When monoclinic Na7O2(PO4) (Cc, no. 9) (element: Na, temperature: 600, vacancies: 2) is calculated with PET-OMAD corrected by PBEsol, by classical dynamics, the E_a for Na diffusion (2% Na-site vacancies, DFT-corrected MLIP-MD) is 0.29 eV.